First-principles data

rutile VO2 / WC / cell volume 58.04 Å³ / number of formula units Z 2
InSeO3F (P21/m) / r2SCAN / cell volume (12 atoms) 180.4 Å³
CrTaO4 (P2/c) / r²SCAN+U / cell volume (12 atoms) 128.3 Å³ / volume per atom 10.69 Å³
K3W2Si2N8 (P-4) / r2SCAN / cell volume (Z = 1) 261.9 Å³ / volume per atom 17.46 Å³
SrAu2 (Fd-3m) / revTPSS / cell volume 539.1 Å³ / number of atoms in the cell 24
Mg19Cd5Te23 (Amm2) / r²SCAN+rVV10 / cell volume 3091 Å³ / number of formula units Z 2
NbWC (P4/nmm) / r2SCAN / cell volume 78.63 Å³ / number of formula units Z 2
LiGe3As3 (R3m) / r²SCAN+rVV10 / cell volume (hexagonal axes) 421.5 Å³ / number of atoms in the cell 21
Sn5C4O (Immm) / MACE-MPA-0 (machine-learned potential) / cell volume (20 atoms) 274.5 Å³ / volume per atom 13.72 Å³
VGeO4 (I41md) / PBEsol / cell volume (Z = 4) 230.0 Å³
Na2NiS2 (Cmc21) / HSE06+D3 / cell volume (20 atoms) 349.8 Å³
Li2Mg3Ir2Al (P-4m2) / r2SCAN / cell volume (Z = 1) 120.6 Å³
Cs2AuTl2In4 (I4/mmm) / r²SCAN+rVV10 / cell volume 586.4 Å³ / number of atoms in the cell 18
antiperovskite Ca3SnO (Pm-3m) / PBE / cell volume (5 atoms) 114.0 Å³
CeCr4Se8 (R-3m) / r2SCAN / cell volume (hexagonal axes, 39 atoms) 920.0 Å³
AlGaTeSe4 (I-4) / r²SCAN+D3(BJ) / cell volume 358.6 Å³ / number of atoms in the cell 14
wurtzite InN (P63mc) / PBE+D3(BJ) / cell volume (Z = 2) 63.96 Å³ / volume per atom 15.99 Å³
NbMoO5F (Pm) / r²SCAN+rVV10 / cell volume 99.60 Å³ / number of formula units Z 1
PuGa2Al2 (I4/mmm) / PBE / cell volume (Z = 2) 193.4 Å³
GaVGe2 (P3m1) / PET-OMat-S (machine-learned potential) / cell volume (Z = 2) 160.4 Å³ / volume per atom 20.05 Å³
MgAl2O4 (P21/m) / r2SCAN / cell volume (14 atoms) 169.0 Å³
La3Pt2Ge5 (Cmcm) / r2SCAN / cell volume 899.2 Å³ / number of atoms in the cell 40 / volume per atom 22.48 Å³
Pb2CaI6 (P3m1) / SevenNet-l3i5+D3(BJ) (machine-learned potential) / cell volume (Z = 1) 369.8 Å³
HfTi11N16 (Pm) / r2SCAN / cell volume 283.6 Å³ / number of formula units Z 1
Hf2Au2InGa (P-4m2) / HSE12 / cell volume 126.9 Å³ / number of formula units Z 1
Sc2In2Te3Se (R-3m) / r2SCAN / cell volume (hexagonal axes, 48 atoms) 1427 Å³ / volume per atom 29.73 Å³
VGaFe2 (P4/mmm) / HSE06 / cell volume (4 atoms) 45.33 Å³
CaCu (Cmcm) / r2SCAN / cell volume (8 atoms) 188.7 Å³
C2HN3 (Cmc21) / PBEsol / cell volume 137.3 Å³ / number of atoms in the cell 24
WPt4 (I4/m) / r2SCAN / cell volume (Z = 2) 152.2 Å³
WNi (P4/mmm) / PBEsol / cell volume (2 atoms) 25.92 Å³
A15 V3Au (Pm-3n) / PBEsol / cell volume 111.2 Å³ / number of formula units Z 2